Simulation summary

dielectric-dependent PBE0 run on amorphous HfSiO4 on monolayer WSe2 (remark: a learned potential made the glass; this method failed its lab check) finished: calculated gate dielectric bandgap = 7.560 eV
dielectric-dependent PBE0 run on Sr0.8B0.2O1.1/GaN (remark: a learned potential made the glass) finished: calculated gate dielectric bandgap = 5.118 eV
dielectric-dependent PBE0 run on Ti0.8Al0.2O1.63N0.18/GaN (remark: a learned potential made the glass) finished: calculated gate dielectric bandgap = 4.287 eV
dielectric-dependent PBE0 run on amorphous Sc0.8Mg0.2O1.4 on GaN (remark: a learned potential made the glass) finished: calculated gate dielectric bandgap = 5.965 eV